At the r2SCAN+rVV10 level, Ba₂Zn₃Se [R3̄m] shows a width of the hyperbolic energy window of 1.23 eV, a chroma C* of 16, a color coordinate L* of 73, an a* (+ red, − green) of -4, a CIELAB b* of 16 and a minimum ħω_p over polarizations of 0.36 eV.
According to DFT-r2SCAN, Sc₂Ga₅Sn [P4/mmm] has a width of the hyperbolic energy window of 0.00 eV, a chroma C* of 3, a color coordinate L* of 87, an a* (+ red, − green) of -2, a CIELAB b* of 3 and a minimum ħω_p over polarizations of 6.09 eV.
At the DFT-r2SCAN level, LiSr₂Ge₃ [P6/mmm] shows a width of the hyperbolic energy window of 0.07 eV, a chroma C* of 1, a color coordinate L* of 69, an a* (+ red, − green) of 0.00, a CIELAB b* of 1 and a minimum ħω_p over polarizations of 1.63 eV.
At the DFT-r2SCAN level, Mg2AuAl3 [Cmcm] shows a width of the hyperbolic energy window of 0.00 eV, a chroma C* of 1, a color coordinate L* of 90, an a* (+ red, − green) of 0.00, a CIELAB b* of 1 and a minimum ħω_p over polarizations of 5.63 eV.
According to DFT-r2SCAN, MgPtGe [Pnma] has a width of the hyperbolic energy window of 0.00 eV, a chroma C* of 17, a color coordinate L* of 86, an a* (+ red, − green) of -4, a CIELAB b* of 17 and a minimum ħω_p over polarizations of 4.23 eV.
According to DFT-r2SCAN, Mo3Si4 [I4/mmm] has a width of the hyperbolic energy window of 0.00 eV, a chroma C* of 3, a color coordinate L* of 75, an a* (+ red, − green) of -1, a CIELAB b* of 2 and a minimum ħω_p over polarizations of 2.41 eV.
According to r2SCAN+rVV10, YSb₂Te [P4/nmm] has a width of the hyperbolic energy window of 0.29 eV, a chroma C* of 14, a color coordinate L* of 79, an a* (+ red, − green) of 11, a CIELAB b* of 9 and a minimum ħω_p over polarizations of 1.58 eV.
At the DFT-r2SCAN level, Lu₂TaAlC₂ [P6₃/mmc] shows a width of the hyperbolic energy window of 0.25 eV, a chroma C* of 8, a color coordinate L* of 76, an a* (+ red, − green) of 4, a CIELAB b* of 7 and a minimum ħω_p over polarizations of 1.87 eV.
According to r2SCAN+rVV10, NaSb₇Te₂ [R3̄m] has a width of the hyperbolic energy window of 0.00 eV, a chroma C* of 3, a color coordinate L* of 95, an a* (+ red, − green) of -3, a CIELAB b* of 0.00 and a minimum ħω_p over polarizations of 0.64 eV.
At the r2SCAN+rVV10 level, ScSiH [Cmcm] shows a width of the hyperbolic energy window of 0.00 eV, a chroma C* of 3, a color coordinate L* of 77, an a* (+ red, − green) of 0.00, a CIELAB b* of 3 and a minimum ħω_p over polarizations of 2.81 eV.
According to DFT-r2SCAN, tetragonal GeP [I4mm] has a width of the hyperbolic energy window of 0.70 eV, a chroma C* of 10, a color coordinate L* of 75, an a* (+ red, − green) of 6, a CIELAB b* of -8 and a minimum ħω_p over polarizations of 3.12 eV.
According to r2SCAN+rVV10, NaSrSn₂P₂ [P4mm] has a width of the hyperbolic energy window of 0.29 eV, a chroma C* of 5, a color coordinate L* of 69, an a* (+ red, − green) of -2, a CIELAB b* of 4 and a minimum ħω_p over polarizations of 1.67 eV.
According to r2SCAN+rVV10, TlSe-type InGaTe₂ has a width of the hyperbolic energy window of 0.00 eV, a chroma C* of 5, a color coordinate L* of 74, an a* (+ red, − green) of 0.00, a CIELAB b* of -5 and a solar absorptivity of a planar surface of 57 %.
At the DFT-r2SCAN level, PtAlO2 [P63/mmc] shows a width of the hyperbolic energy window of 1.48 eV, a chroma C* of 8, a color coordinate L* of 62, an a* (+ red, − green) of 8, a CIELAB b* of -1 and a minimum ħω_p over polarizations of 0.49 eV.
At the DFT-r2SCAN level, Sr₂GaSiC₆ [P6̄m2] shows a width of the hyperbolic energy window of 0.00 eV, a chroma C* of 11, a color coordinate L* of 62, an a* (+ red, − green) of 8, a CIELAB b* of -8 and a minimum ħω_p over polarizations of 1.97 eV.
According to DFT-r2SCAN, Na₄AuTl [Fmmm] has a width of the hyperbolic energy window of 0.00 eV, a chroma C* of 4, a color coordinate L* of 89, an a* (+ red, − green) of -2, a CIELAB b* of 4 and a minimum ħω_p over polarizations of 3.01 eV.
According to DFT-r2SCAN, MgIr₆ [R3̄] has a width of the hyperbolic energy window of 0.00 eV, a chroma C* of 2, a color coordinate L* of 89, an a* (+ red, − green) of 0.00, a CIELAB b* of 2 and a minimum ħω_p over polarizations of 3.89 eV.
At the DFT-r2SCAN level, TiRh [P4/mmm] shows a width of the hyperbolic energy window of 0.00 eV, a chroma C* of 6, a color coordinate L* of 75, an a* (+ red, − green) of 6, a CIELAB b* of -1 and a minimum ħω_p over polarizations of 4.88 eV.
At the DFT-r2SCAN level, Nb₃Ga₂ [P4/mbm] shows a width of the hyperbolic energy window of 0.00 eV, a color coordinate L* of 76, a minimum ħω_p over polarizations of 3.13 eV and a localized surface plasmon resonance quality factor −ε1/ε2 at 633 nm of 0.00.
At the DFT-r2SCAN level, PtZnSb [F4̄3m] shows a width of the hyperbolic energy window of 0.00 eV, a chroma C* of 4, a color coordinate L* of 71, an a* (+ red, − green) of 4, a CIELAB b* of -1 and a minimum ħω_p over polarizations of 6.65 eV.
At the DFT-r2SCAN level, HfPtSi [Pnma] shows a width of the hyperbolic energy window of 0.00 eV, a chroma C* of 6, a color coordinate L* of 77, an a* (+ red, − green) of 1, a CIELAB b* of 5 and a solar absorptivity of a planar surface of 49 %.
At the DFT-r2SCAN level, LuOsSi [Pnma] shows a width of the hyperbolic energy window of 0.00 eV, a chroma C* of 2, a color coordinate L* of 72, an a* (+ red, − green) of 1, a CIELAB b* of 2 and a minimum ħω_p over polarizations of 2.07 eV.
At the DFT-r2SCAN level, ScIrSi [Pnma] shows a width of the hyperbolic energy window of 0.00 eV, a color coordinate L* of 73, a minimum ħω_p over polarizations of 1.50 eV and a localized surface plasmon resonance quality factor −ε1/ε2 at 633 nm of 0.00.
At the DFT-r2SCAN level, LiTi5N6 [C2/m] shows a width of the hyperbolic energy window of 0.00 eV, a chroma C* of 14, a color coordinate L* of 54, an a* (+ red, − green) of 14, a CIELAB b* of -3 and a minimum ħω_p over polarizations of 4.51 eV.
At the DFT-r2SCAN level, BaGe₅ [Imma] shows a width of the hyperbolic energy window of 0.77 eV, a chroma C* of 3, a color coordinate L* of 80, an a* (+ red, − green) of 1, a CIELAB b* of -3 and a minimum ħω_p over polarizations of 1.86 eV.
According to DFT-r2SCAN, SrPt₂ [Fd3̄m] has a width of the hyperbolic energy window of 0.00 eV, a chroma C* of 12, a color coordinate L* of 82, an a* (+ red, − green) of -3, a CIELAB b* of 11 and a minimum ħω_p over polarizations of 4.47 eV.
According to r2SCAN+rVV10, Li2MgBi2 [P-3m1] has a width of the hyperbolic energy window of 0.00 eV, a chroma C* of 6, a color coordinate L* of 74, an a* (+ red, − green) of 0.00, a CIELAB b* of 6 and a minimum ħω_p over polarizations of 4.07 eV.
According to DFT-r2SCAN, LiCuGa [P6₃/mmc] has a width of the hyperbolic energy window of 0.00 eV, a chroma C* of 19, a color coordinate L* of 90, an a* (+ red, − green) of 2, a CIELAB b* of 18 and a minimum ħω_p over polarizations of 7.30 eV.
At the DFT-r2SCAN level, NiAs-type IrSn [P63/mmc] shows a width of the hyperbolic energy window of 0.00 eV, a chroma C* of 5, a color coordinate L* of 79, an a* (+ red, − green) of 2, a CIELAB b* of 5 and a minimum ħω_p over polarizations of 5.25 eV.
According to DFT-r2SCAN, MgGe2 [Cmcm] has a width of the hyperbolic energy window of 0.00 eV, a chroma C* of 4, a color coordinate L* of 88, an a* (+ red, − green) of 2, a CIELAB b* of 3 and a minimum ħω_p over polarizations of 6.50 eV.
At the r2SCAN+rVV10 level, InTaSe₂ [P6̄m2] shows a width of the hyperbolic energy window of 0.19 eV, a chroma C* of 8, a color coordinate L* of 68, an a* (+ red, − green) of 5, a CIELAB b* of 6 and a minimum ħω_p over polarizations of 2.94 eV.
At the DFT-r2SCAN level, ScZr₃Ni₂ [Fmm2] shows a width of the hyperbolic energy window of 0.00 eV, a chroma C* of 4, a color coordinate L* of 81, an a* (+ red, − green) of 2, a CIELAB b* of 4 and a minimum ħω_p over polarizations of 2.55 eV.